DFT results

When a neutral Na interstitial in NaY3SiS7 (P63) (24-atom cell) is calculated with PBEsol+SOC (remark: doubtful: the moment doesn't fit the electron count, so bands are partly filled on this k-mesh), the cell spin magnetic moment is 0.625 μ_B, the largest on-site spin moment is 0.197 μ_B and the largest magnitude of the atomic orbital moment μL is 0.005 μ_B.

We ran r²SCAN on AlLa on amorphous Al2O3 (remark: a learned potential made the glass) and found that its work function Φ of the detached electrode is 2.61 eV and its unrelaxed work of adhesion is 2.37 J/m².

We ran r²SCAN on Al3GaAg4La2 (P-4m2) and found that its hyperbolic bandwidth is 0.00 eV and its mean imaginary dielectric constant ε₂ due to interband transitions at wavelengths of 800 to 2500 nm is 31.

We ran r²SCAN on Ir2Sr3As4 (C2/m) and found that its incompressibility is 50 GPa.

When HgCaI2 (R-3m) (+4.5% biaxial strain in the (11-20) plane, other dimensions held) is calculated with r²SCAN, the strain energy is 8.646 meV per atom and the mean in-plane stress σ∥ (positive = tensile) is 0.628 GPa.

We ran LC-ωPBE on NbBiSn2O6 (R3) (+4.5% uniaxial strain along [11-20]) and found that its calculated band-gap energy is 7.23 eV.

When Sc2Te5O13 (P-1) (at 600 K) is calculated with r²SCAN+rVV10, the median mean free path of heat-carrying phonons is 14 nm, the median group velocity of heat-carrying phonons is 2.4 km s⁻¹ and the median heat-carrier lifetime is 5.1 ps.

We ran r²SCAN on In6Pd2Rh (P-3m1) and found that its reflectance (λ = 450 nm) is 54 %, its reflectance (λ = 550 nm) is 57 %, its reflectance (λ = 633 nm) is 68 % and its reflectance (λ = 650 nm) is 71 %.